First-principles data

Hf3Mn2Si4 in C2/m was studied in r2SCAN, where its shear modulus equals 82.0 GPa, its Young's modulus equals 204 GPa, its Poisson ratio equals 0.24, its density equals 8.92 g/cm³, its hydrostatic bulk modulus equals 132 GPa and its universal anisotropy index equals 0.91. Within WC, CsAg2Cl3 in Immm is found to have a volume of 27 Å³/atom. Within HSE06 + SOC, positive charge carriers (holes) in ZnBeTe2 (zinc beryllium telluride) in I-42d is found to have a Seebeck coefficient at 600 K (doping 1e+18 per cm³) of 540 μV/K, a Seebeck coefficient at 600 K (doping 1e+19 per cm³) of 344 μV/K, a Seebeck coefficient at 600 K (doping 1e+20 per cm³) of 163 μV/K and a Seebeck coefficient at 600 K (doping 1e+21 per cm³) of 56 μV/K. Within r²SCAN with HSE06 band edges, O-site Cl (Cl_O) in YGG in Ia-3d is found to have a unpaired electrons (charge +1) of 0.00, a unpaired electrons (charge 0) of 1 and a unpaired electrons (charge -1) of 0.00. GaAlBAs3 in Cm was studied in PBEsol, where its lowest optical phonon at the zone centre (negative if imaginary) equals 81.33 cm⁻¹. Within PBEsol, Zr2CoSi2 (zirconium cobalt silicide) in C2/m (-2% uniaxial deformation along [100]) is found to have a lowest optical phonon at the zone centre (negative if imaginary) of 111.6 cm⁻¹. YMg2Cu9 in P63/mmc was studied in r2SCAN, where its mean Bader basin volume (Y) equals 15.0 Å³, its mean Bader basin volume (Mg) equals 6.3 Å³ and its mean Bader basin volume (Cu) equals 15.9 Å³. Ti2PtS6 in P-3m1 was studied in vdW-DF3-opt1, where its volume equals 19 Å³/atom.